| compound | space group | system | method | remark | result |
|---|---|---|---|---|---|
| magnesium zinc oxide MgZn2O3 | Cmc21, no. 36 | gap: HSE06, wavelength: 589, thickness: 500 | r²SCAN with independent particles and HSE06's gap, where absorption reaches 1 per μm | - | absorption onset (α = 1 μm⁻¹) 3.45 eV |
| AlB2-type B2Zr | - | - | HSE06+SOC | - | undoped a-axis Seebeck coefficient at 300 K -10 μV/K; undoped a-axis Seebeck coefficient at 600 K -20 μV/K; undoped a-axis Seebeck coefficient at 900 K -29 μV/K; undoped thermopower at 300 K with ∇T along c -10 μV/K; undoped thermopower at 600 K with ∇T along c -20 μV/K; undoped thermopower at 900 K with ∇T along c -30 μV/K |
| copper iron vanadium oxide CuFeV2O7 | C2, no. 5 | - | r²SCAN+U | - | antiferromagnetic-to-paramagnetic transition temperature 18 K; mean-field transition temperature TMF 31 K; paramagnetic Curie temperature θp -35 K; width of the magnon spectrum 3.8 meV; maximum magnon velocity 2.1 km s⁻¹; min. magnon speed 0.83 km s⁻¹ |
| Sr(111) on YB-ended YB2(11−21) (aluminium diboride structure) | - | - | r²SCAN+rVV10 | - | work of separation W_sep 1.82 J/m2; work of adhesion Wad (at most 2γ_metal) 0.86 J/m2; equilibrium wetting angle θeq 0 °; film–substrate separation 1.98 angstrom |
| Ga-III | I4/mmm, no. 139 | - | r2SCAN | - | formation enthalpy 0.1 eV atom⁻¹ |
| GdThTe4 | Imm2 | - | r²SCAN+rVV10 | - | Gd spin moment magnitude (with SOC) 7.06 μB |
| Sr4CuAu3 intermetallic | Pmm2, no. 25 | - | r2SCAN | - | reflectance at 450 nm 41 %; reflectance at 550 nm 48 %; reflectance at 633 nm 55 %; reflectance at 650 nm 55 % |
| amorphous Hf2La2O7/4H-SiC insulator-semiconductor interface | - | - | r²SCAN with hybrid band edges | a learned potential made the glass | hole barrier height 2.034 eV |
| Pt3SSe2Te3 | P3m1, no. 156 | - | rVV10 | - | min. optical phonon freq. at Γ (imag. as negative) 26.56 1/cm |
| tetragonal CoSe | P4/nmm | - | r²SCAN+rVV10 | - | nearest-neighbour bond length d(Co–Se) 2.34 angstrom |
| barium neptunium ruthenium oxide Ba2NpRuO6 | Fm-3m, no. 225 | - | HSE06 | - | computed Eg 0.9 eV |
| Ni2AgCuIn8 | P422 | - | PBEsol | - | min. optical phonon freq. at Γ (imag. as negative) 58.47 1/cm |
| C3NZr4 | R-3m, no. 166 | - | phonons alone in r²SCAN, at 300 K | - | electron mean free path λ at 300 K (r2SCAN) 16.3 nm |
| BaRuZn2Ga | P4/mmm | - | r2SCAN | - | magnitude of CQ(Ru) 4.76 MHz; highest ν_NQR(Ru) 1.43 MHz; principal EFG component Vzz at the Zn site -11.8 ×10²¹ V/m²; quadrupole asymmetry parameter for zinc 0.09; magnitude of CQ(Zn) 34.9 MHz; highest ν_NQR(Zn) 10.4 MHz |
| calcium rhodium aluminum silicide CaRhAl4Si2 | P4/mmm, no. 123 | - | PET-OMAD-S (machine-learned potential) | without LO-TO splitting | highest-frequency Γ mode without LO–TO splitting 448 1/cm |
| Sb4Se3 | R-3m, no. 166 | hole transport | r²SCAN+SOC | The undoped crystal's own electrons and holes change the coefficient by 10 μV/K or more up to 10²⁰ per cm³ at 300 K, up to 10²⁰ at 600 K and up to 10²⁰ at 900 K, and the second set's often at heavier doping and lower temperature too. Those values, of which some even have their sign reversed, hang on the overlap, and on giving electrons and holes the same relaxation time. r2SCAN can close a real gap. HSE06 gives these bands no gap | S (300 K, doping 1e+18 cm⁻³) 37 μV/K; S (300 K, doping 1e+19 cm⁻³) 35 μV/K; S (300 K, doping 1e+20 cm⁻³) 20 μV/K |
| potassium gold bromide K4AuBr3 | Cmmm, no. 65 | - | r²SCAN+rVV10 | - | nearest-neighbour bond length d(K–Br) 3.26 angstrom; nearest-neighbour bond length d(K–Au) 3.29 angstrom |
| ZrTaCo2 intermetallic | P21/m, no. 11 | - | r2SCAN | - | Co spin moment magnitude (with SOC) 0.85 μB |
| TiAl/Ge(111) metal-semiconductor junction | - | - | r2SCAN | - | interface energy per unit area 0.257 J/m2 |
| D019 Ti3Sn | P63/mmc | - | MACE-MPA-0 (machine-learned potential) | - | min. optical phonon freq. at Γ (imag. as negative) 81.52 1/cm |
| Nb3Sb2Te5 | I-43m, no. 217 | - | HSE06+SOC | - | intrinsic Seebeck coefficient at 600 K with DOS scattering -675 μV/K; intrinsic Seebeck coefficient at 900 K with DOS scattering -287 μV/K |
| Y2HfC3 | I4/mmm | - | r2SCAN | - | product of resistivity and electron mean free path along the c direction 9.476 10⁻¹⁶ Ω m² |
| Ir(111)/LiCl(001) | - | - | r²SCAN+rVV10 | - | film–substrate separation 2.66 angstrom |
| SbSc2Te | P63/mmc, no. 194 | - | r2SCAN | - | spin polarization P of the electric current (P < 0 for minority spin) 0.00 %; minimum directional plasma frequency 2.01 eV; maximum plasma frequency over all directions 3.59 eV; product of bulk resistivity and electron mean free path 20.3 10⁻¹⁶ Ω m²; minimum ρλ over the transport axes 16.1 10⁻¹⁶ Ω m²; (ρλ)_max (worst axis) 42.4 10⁻¹⁶ Ω m² |
| brownmillerite GaO5ScSr2 | - | - | r²SCAN+SOC | - | spin splitting of the valence band 0.00 meV; conduction-band spin splitting 0.00 meV |
| yttrium bismuth titanium oxide YBi3Ti3O12 | Pc, no. 7 | - | r²SCAN shifted to the HSE06 gap | - | refractive index along c* at a wavelength of 589 nm 2.34; a-axis refractive index at 589 nm 2.37; refractive index at 589 nm for light polarized along b 2.39 |
| CHfSbTi | P-3m1, no. 164 | - | r2SCAN | - | average partial charge on hafnium by Bader partitioning 1.67 e; average partial charge on titanium by Bader partitioning 1.51 e; average partial charge on carbon by Bader partitioning -2.18 e; average partial charge on antimony by Bader partitioning -1.00 e |
| Bi2La6Sb3Se | C2/m, no. 12 | - | r²SCAN+rVV10 | - | formation enthalpy -1.6 eV atom⁻¹ |
| Zr2TiAg intermetallic | P4/mmm, no. 123 | (100) slab, terminated by 2 Zr over TiAg and, on the other side, terminated by TiAg over 2 Zr | r2SCAN | - | surface energy averaged over both terminations 1.80 J/m2; mean surface stress (fxx + fyy)/2 (tension positive) 2.1 N/m |
| Ca3PtCu intermetallic | Pmmn, no. 59 | - | r2SCAN | - | reflectance at 450 nm 39 %; reflectance at 550 nm 56 %; reflectance at 633 nm 62 %; reflectance at 650 nm 63 % |
| magnesium beryllium selenide MgBeSe2 | I-42d, no. 122 | - | r2SCAN | signs depend on the cell's orientation | piezo coefficient d14 0.9 pC/N; piezo coefficient d36 4.7 pC/N |
| Na2Pb(OH)6 | R-3 | - | r²SCAN+rVV10 | - | splitting of the top two valence bands 0.02 eV |